trigonal ReAgNaCl6 in P-31c; r2SCAN+rVV10; conduction-band effective mass: 7.10 m_e
monoclinic AsTe2 in C2/m; DFT (PBEsol); E_f: 0.05 eV atom⁻¹
rhombohedral CaTl4Br6 in R-3c; r2SCAN+rVV10; E_hull: 22 meV atom⁻¹; cohesive energy: 3.18 eV atom⁻¹; density: 6.01 g/cc; ΔEf with SOC: -1.244 eV atom⁻¹
cubic Ir6Ba4O19 in I23; r2SCAN meta-GGA; average phonon frequency: 346 1/cm; TD derived from the average phonon frequency: 663 K; largest gap in the phonon spectrum: 41 1/cm; zero-point energy (ZPE): 64.3 meV atom⁻¹; specific heat capacity at constant volume cV (T = 298 K): 0.278 J/(g K)
monoclinic HfGe2O6 in C2/c; HSE06 hybrid DFT; calculated band gap: 5.92 eV
orthorhombic SnPdS in Pca21; r2SCAN meta-GGA; elastic stiffness constant C11: 192 GPa; elastic stiffness constant C12: 63.5 GPa; elastic stiffness constant C13: 60.2 GPa; elastic stiffness constant C22: 196 GPa; elastic stiffness constant C23: 55.6 GPa; elastic stiffness constant C33: 195 GPa
hexagonal TiW2O6 in P-6m2; r2SCAN meta-GGA; D(E) averaged from about 0.2 eV below to about 0.2 eV above EF: 0.196 states/eV per atom
K2Ca2PAs in P4mm; rMS-RPBEl; E_f: -0.82 eV atom⁻¹
tetragonal GaNiV2 in P4/mmm; r2SCAN meta-GGA; V/N: 12.8 Å³/atom
BaMnO2At in Cmcm; r2SCAN+U+rVV10; VB1–VB2 splitting in the spin channel of the VBM: 0.01 eV
orthorhombic MgY2La5 in Fmm2; r2SCAN meta-GGA; V/N: 34.8 Å³/atom
triclinic C12H22CoN4O6 in P-1; r2SCAN+rVV10; magnetization M: 0.07 μB per atom
hexagonal MoTi4CN2 in P-6m2; r2SCAN meta-GGA; D(E) averaged from about 0.2 eV below to about 0.2 eV above EF: 0.547 states/eV per atom
orthorhombic Cu3AsS4 in Pmn21, Cu-site vacancy, 2a site (0, 0.16, 0), most favorable growth conditions for the defect; r2SCAN with HSE06 band edges (remark: further charges may be stable); defect formation energy with EF halfway between the VBM and CBM: 0.05 eV
CuIn0.733Rh0.267O2 in R-3m, substitutionally disordered alloy; HSE06 hybrid DFT; calculated band-gap energy (incl. SOC): 2.07 eV; calculated min. direct Eg (sampled k-points): 2.82 eV; calculated Eg bowing factor: 0.89 eV
K2HgSiS4 in C2; r2SCAN+rVV10; V/N: 25.1 Å³/atom